[HSE06+D3] Zn3Se2Br2 (space group Pmc21): unit cell volume = 349.7 Å³, number of atoms in the cell = 14
[HSE12s] Al4In3P4As3 (space group R3m, rhombohedral): unit cell volume (hexagonal axes, Z = 3) = 991.6 Å³, volume per atom = 23.61 Å³
[r²SCAN] RuZrO4 (space group P-1, triclinic): unit cell volume (72 atoms) = 793.4 Å³
[r²SCAN+rVV10] NbHfSe4 (space group P3m1, trigonal): unit cell volume = 145.0 Å³, number of atoms in the cell = 6
[r²SCAN+rVV10] Y4FeCl4 (space group C2/c): unit cell volume (36 atoms) = 919.1 Å³
[GGA-PBEsol] titanium monoselenide (space group P-6m2, hexagonal): unit cell volume (Z = 1) = 32.99 Å³
[r²SCAN] CrCoMgO4 (space group P4122, tetragonal): unit cell volume (28 atoms) = 276.4 Å³
[r²SCAN] WN (space group P63/mmc): unit cell volume = 40.20 Å³, number of atoms in the cell = 4
[r²SCAN] Pt2CoHf (space group P4/mmm, tetragonal): unit cell volume (Z = 1) = 60.56 Å³, volume per atom = 15.14 Å³
[r²SCAN+rVV10+SOC] Ga2PdCaGe (space group I4mm, tetragonal): unit cell volume = 188.3 Å³, number of atoms in the cell = 10, volume per atom = 18.83 Å³
[MACE-MPA-0 (machine-learned potential)] Cd4ZnS4Se (space group R3m): unit cell volume (hexagonal axes, 30 atoms) = 773.9 Å³
[HSE06+D3(BJ)] TeO3 (space group Pnnm): unit cell volume (Z = 4) = 183.5 Å³
[rSCAN] TaNbMo2 (space group F-43m): unit cell volume (16 atoms) = 265.6 Å³, volume per atom = 16.60 Å³
[rev-vdW-DF2] Sn2OF2 (space group C2/m): unit cell volume = 373.4 Å³, number of formula units Z = 4
[SevenNet-0+D3(BJ) (machine-learned potential)] Li4SrTe2Br2 (space group P4/mmm): unit cell volume = 247.8 Å³, number of formula units Z = 1
[r²SCAN+rVV10] C19H15BiO4S (space group P-1, triclinic): unit cell volume (80 atoms) = 841.6 Å³
[optB86b-vdW] L12 Pt3Sc (space group Pm-3m, cubic): unit cell volume = 63.00 Å³, number of formula units Z = 1
[r²SCAN+rVV10] Mo3KHTe3 (space group P63/m, hexagonal): unit cell volume = 369.9 Å³, number of formula units Z = 2
[r²SCAN] NiPdSi2 (space group Pmc21, orthorhombic): unit cell volume (8 atoms) = 106.5 Å³
[SevenNet-0 (machine-learned potential)] Rh2Co3Cr2V (space group C2/m, monoclinic): unit cell volume = 194.2 Å³, number of formula units Z = 2, volume per atom = 12.13 Å³
[PET-OMAD-S (machine-learned potential)] Hg2TeSe (space group P3m1): unit cell volume = 126.9 Å³, number of formula units Z = 1
[r²SCAN+rVV10] lead thiocyanate (space group C2/c, monoclinic): unit cell volume = 513.2 Å³, number of formula units Z = 4
[r²SCAN+rVV10] Bi2Pt2Cs (space group I4/mmm, tetragonal): unit cell volume = 303.2 Å³, number of formula units Z = 2
[GGA-PBE] ZnAu3 (space group Pm-3m, cubic): unit cell volume = 68.50 Å³, number of formula units Z = 1